{"formula": "trigonal RbAgTcF₆ (rubidium silver technetium fluoride)", "sg": "P3̄1c, trigonal", "xc": "r2SCAN shifted to the HSE06 gap", "refractive index perpendicular to the c axis at 589 nm": 1.64, "n (E ∥ c, λ = 589 nm)": 1.63}
{"formula": "scheelite-type AsBiO₄", "xc": "r2SCAN shifted to the HSE06 gap", "refractive index perpendicular to the c axis at 589 nm": 2.22, "n (E ∥ c, λ = 589 nm)": 2.20, "experiment": "refractive index 2.2 (β, at 589 nm, only one index listed), refractive index 2.2 (tetrarooseveltite, scheelite type, at 589 nm, mean index)"}
{"formula": "monoclinic C₅H₄BrCl₂CuN", "sg": "C2/c, monoclinic", "xc": "r2SCAN+rVV10 shifted to the HSE06 gap", "n(589 nm) at 9° from the a axis": 1.78, "b-axis refractive index at 589 nm": 1.81, "principal refractive index at 589 nm (axis nearly normal to the ab plane)": 1.85}
{"formula": "C36H36Fe2O2S2Sn", "sg": "P1", "xc": "r2SCAN+rVV10 shifted to the HSE06 gap", "n (λ = 589 nm, E at 51° to c)": 1.75, "RI at 589 nm (vibration direction 41° from b)": 1.85, "n(589 nm) at 19° from the a axis": 1.90}
{"formula": "monoclinic ClO₂SbV", "sg": "P2₁/m, monoclinic", "xc": "r2SCAN+U shifted to the HSE06 gap", "refractive index (589 nm, nearly ⊥ bc plane)": 2.24, "n (λ = 589 nm, E at 5° to c)": 2.37, "b-axis refractive index at 589 nm": 2.38}
{"formula": "C13H14Cl2SiZr", "sg": "P-1", "xc": "r2SCAN+rVV10 shifted to the HSE06 gap", "RI at 589 nm (vibration direction 15° from b)": 1.87, "n(589 nm) at 33° from the a axis": 1.88, "n (λ = 589 nm, E at 26° to c)": 1.89}
{"formula": "monoclinic TlAg₂CrF₈ (thallium silver chromium fluoride)", "sg": "P2/m, monoclinic", "xc": "r2SCAN+U shifted to the HSE06 gap", "n(589 nm) at 43° from the a axis": 1.71, "b-axis refractive index at 589 nm": 1.84, "n (λ = 589 nm, E at 45° to c)": 2.05}
{"formula": "orthorhombic F₂O₂W", "sg": "Cmcm, orthorhombic", "xc": "r2SCAN+rVV10 shifted to the HSE06 gap", "refractive index along the a axis at 589 nm": 2.19, "b-axis refractive index at 589 nm": 2.03, "n (E ∥ c, λ = 589 nm)": 1.84}
{"formula": "trigonal N₈O₆P₆Sr₃", "sg": "P3̄, trigonal", "xc": "r2SCAN shifted to the HSE06 gap", "refractive index perpendicular to the c axis at 589 nm": 1.88, "n (E ∥ c, λ = 589 nm)": 1.87}
{"formula": "Pm6CrSi2S14", "sg": "P1", "xc": "r2SCAN shifted to the HSE06 gap", "n(589 nm) at 45° from the a axis": 2.60, "RI at 589 nm (vibration direction 25° from b)": 2.66, "n(589 nm) at 46° from the a axis": 2.71}
{"formula": "monoclinic Na₂CeBiSe₄ (sodium cerium bismuth selenide)", "sg": "P2/m, monoclinic", "xc": "r2SCAN+rVV10 shifted to the HSE06 gap", "principal refractive index at 589 nm (axis nearly normal to the ab plane)": 2.47, "n(589 nm) at 4° from the a axis": 2.62, "b-axis refractive index at 589 nm": 2.67}
{"formula": "monoclinic FrP₂S₇V", "sg": "C2, monoclinic", "xc": "r2SCAN+rVV10 shifted to the HSE06 gap", "n (E ∥ c, λ = 589 nm)": 2.15, "b-axis refractive index at 589 nm": 2.32, "refractive index along a* (λ = 589 nm)": 2.38}
{"formula": "orthorhombic K₂SrCdSb₂ (potassium strontium cadmium antimonide)", "sg": "Pmc2₁, orthorhombic", "xc": "r2SCAN+rVV10 shifted to the HSE06 gap", "refractive index along the a axis at 589 nm": 4.01, "b-axis refractive index at 589 nm": 3.58, "n (E ∥ c, λ = 589 nm)": 3.75}
{"formula": "monoclinic AgBi₃O₆ (silver bismuth oxide)", "sg": "P2₁/c, monoclinic", "xc": "r2SCAN shifted to the HSE06 gap", "refractive index along a* (λ = 589 nm)": 2.74, "n (E ∥ c, λ = 589 nm)": 2.80, "b-axis refractive index at 589 nm": 2.93}
{"formula": "tetragonal Cs₂Pd₄U₆S₁₇ (cesium palladium uranium sulfide)", "sg": "P4/mnc, tetragonal", "xc": "r2SCAN shifted to the HSE06 gap", "refractive index perpendicular to the c axis at 589 nm": 3.53, "n (E ∥ c, λ = 589 nm)": 3.32}
{"formula": "triclinic C₁₀H₁₃NO", "sg": "P1, triclinic", "xc": "r2SCAN+rVV10 shifted to the HSE06 gap", "n (λ = 589 nm, E at 25° to c)": 1.62, "n(589 nm) at 8° from the a axis": 1.76, "RI at 589 nm (vibration direction 14° from b)": 1.78}